crystal & symmetry & theory & computed energy band gap [eV] \\
\hline
MgNaBr3 & R-3 & HSE & 5.5 \\
Ag2SbBS4 & Pmn21 & HSE & 1.9 \\